First-principles data

[G0W0 from r2SCAN, plus r2SCAN's shift by spin-orbit coupling] K2ReH9 (P-62m), on the r2SCAN structure: computed Eg (direct) = 7.93 eV
[r2SCAN+rVV10] NaMgGeSe3 (C2/m): shear modulus = 22 GPa, elastic modulus = 55 GPa
[r2SCAN] Hf2WMn3 (R-3m): real part ε1 of the complex permittivity for 633 nm light = 7.1, imaginary part of the dielectric constant at a wavelength of 633 nm = 29
[RPBE] orthorhombic MoGe2 (remark: on (102)): EDL capacitance calculated with the RPBE functional = 15.4 μF/cm², potential of zero charge (RPBE) = -0.43 V
[r2SCAN + SOC] Pt4SeS3 (P-4m2) (remark: The undoped crystal's own electrons and holes change the coefficient by 10 μV/K or more up to 10¹⁸ per cm³ at 600 K and up to 10¹⁹ at 900 K, and the second set's often at heavier doping and lower temperature too. Those values hang on the gap, and on giving electrons and holes the same relaxation time. r2SCAN usually makes a gap too narrow. HSE06 gives these bands a gap of 1.44 eV): Sa (undoped, 300 K) = 410 μV K⁻¹, Sa (undoped, 600 K) = 158 μV K⁻¹, Sa (undoped, 900 K) = 79 μV K⁻¹, thermoelectric power of the undoped crystal parallel to the c axis at 300 K = -792 μV K⁻¹, thermoelectric power of the undoped crystal parallel to the c axis at 600 K = -314 μV K⁻¹, thermoelectric power of the undoped crystal parallel to the c axis at 900 K = -206 μV K⁻¹
[r2SCAN+rVV10] LiMnPaSe4 (Imma): volume per atom = 24.9 A^3/atom
[r2SCAN] ZrAg2 (I4/mmm), neutral Ag vacancy, Ag-rich (remark: Another defect let the crystal relax to a form that is 6 meV per atom lower, so the crystal may be unstable, though in a metal so small a gain may come from the sampling of k-points): unrelaxed formation energy E_f = 1.34 eV, ΔM_net = 0.2 μB
[HSE06] α-ZrSi (Pnma), (1 1 0)-oriented surface, 8.3 Å film: WF = 3.91 eV
[r2SCAN] half-Heusler MnCoSb (F-43m), (1 1 0)-oriented surface: WF = 4.31 eV
[r2SCAN+U] Cr4V2O9 (P-3c1): highest lattice vibrational frequency = 705 cm^-1, phonon band center = 407 cm^-1, TD derived from the average phonon frequency = 780 K, largest frequency gap in the phonon band structure = 0 cm^-1, E_ZPE = 75.6 meV/atom, cv at 298 K = 0.596 J g⁻¹ K⁻¹
[r2SCAN] LaIrGeN (P4/nmm): bulk modulus = 157 GPa
[r2SCAN+rVV10 shifted to the HSE06 gap] CuAl2Cl8 (P21/c): refractive index at 589 nm for light polarized at 35° to a = 1.70, index of refraction along b at a wavelength of 589 nm = 1.74, RI at 589 nm (39° from the c axis) = 1.80
[r2SCAN] 3C-SiC(110) with a Mo2N overlayer: interfacial energy σ = 1.96 J/m2
[diffusion Monte Carlo on cohesion (with LDA's fixed nodes, against r2SCAN+rVV10)] ScBr2Cl (C2/m): cohesive energy correction ΔE_coh from diffusion quantum Monte Carlo = -0.06 eV per atom
[r2SCAN+rVV10] Be5Sb2SiTe4 (P-4m2): magnetization M = 0.00 μB/atom
[r2SCAN+rVV10] FrSbCl6 (C2/c): density of states effective mass for electrons = 1.8 m_0, Nc at 300 K = 6.1e+19 cm⁻³, energy separation between the two lowest conduction bands = 0.00 eV, hole effective mass mh* = 5.8 m_0, DOS effective mass m*_DOS (holes) = 5.6 m_0, 300 K effective density of valence-band states NV = 3.3e+20 cm⁻³
[AM05] PdNi2InSb (P3m1), at 7.5 GPa: density of states N(E) averaged over approximately EF ± 0.2 eV = 0.493 states/eV per atom
[r2SCAN] Rb2CeO3 (C2/m): root-mean-square displacement of rubidium atoms along a at 298 K = 0.154 Å, rms vibrational amplitude of Rb in the b direction at 298 K = 0.128 Å, u_rms of Rb along c at 298 K = 0.146 Å, root-mean-square displacement of cerium atoms along a at 298 K = 0.075 Å, rms vibrational amplitude of Ce in the b direction at 298 K = 0.075 Å, u_rms of Ce along c at 298 K = 0.090 Å
[r2SCAN] CuSc2B4O10 (P2_1/c), at 600 K: phonon frequency below which 50% of the heat is carried = 96 cm^-1, phonon frequency below which 90% of the heat is carried = 711 cm^-1
[r2SCAN] MgCuGe (P4/nmm): imaginary part of the interband dielectric function at 0.5 eV = 41, imaginary part of the interband dielectric function at 0.75 eV = 21, imaginary part of the interband dielectric function at 1 eV = 15, imaginary part of the interband dielectric function at 1.25 eV = 17, imaginary part of the interband dielectric function at 1.5 eV = 13, imaginary part of the interband dielectric function at 2 eV = 6.0
[r2SCAN] NaPbIrH6 (P3m1): wavenumber of the lowest-lying optical phonon at the Brillouin zone centre (negative if imaginary) = 57.22 cm^-1, relative permittivity εr (electronic contribution, averaged over directions) = 5.380, static refractive index n(0) averaged over directions = 2.319, signed birefringence (nε − nω) = -0.328
[r2SCAN] TiMnCoGa (Pmmm): volume per atom = 13.1 A^3/atom
[r2SCAN] SrRh2Ge2 (I4/mmm): computed energy band gap = 0.00 eV
[r2SCAN with HSE06 band edges] LaY3O6 (C2), lanthanum self-interstitial: number of singly occupied orbitals in the +3 charge state = 0.00, number of singly occupied orbitals in the +2 charge state = 1, number of singly occupied orbitals in the +1 charge state = 2, number of singly occupied orbitals in the -1 charge state = 4